DFT results

At the r²SCAN level, Cs4K2CuSi2O8 [P42/mnm] shows an energy above hull of 0.0 meV/atom, a cohesive energy of 4.54 eV/atom and a density of 4.26 g/cm³.